crystal  symmetry  theory  remark  result
hexagonal HfGe  P6₃/mmc, hexagonal  DFT-r2SCAN  doubtful: two programs disagree under PBEsol  unit cell volume (4 atoms) 82.62 Å³; volume per atom 20.66 Å³
La3GaTe6  Cmc21  r²SCAN+rVV10  -  unit cell volume (Z = 4) 1430 Å³
tetragonal Ti₄RuPd  P4/mmm, tetragonal  DFT-HSE06  -  unit cell volume (6 atoms) 92.33 Å³
perovskite CsCaCl₃  -  DFT-PBEsol  -  unit cell volume (Z = 1) 153.4 Å³
Pb4S3Se  R-3m  DFT-PBE  -  unit cell volume (hexagonal axes, 24 atoms) 667.4 Å³
trigonal PbMn₅S₆  P3m1, trigonal  PET-OMat-S (machine-learned potential)  -  unit cell volume (Z = 1) 290.2 Å³
hexagonal LiCa₂P  P6₃/mmc, hexagonal  r²SCAN+rVV10  -  unit cell volume (Z = 2) 207.4 Å³
monoclinic VNi  P2/m, monoclinic  DFT-r2SCAN  -  unit cell volume (Z = 3) 69.61 Å³